[r²SCAN] magnesium hafnium oxide MgHf2O5 (Cmcm): Frohlich binding (hole) = 281 meV, Frohlich binding (electron) = 147 meV
[r²SCAN] Ga4SiO8 (C2/m): Frohlich binding (hole) = 508 meV, Frohlich binding (electron) = 115 meV
[r²SCAN] YAP (YAlO3): Frohlich binding (hole) = 309 meV, Frohlich binding (electron) = 308 meV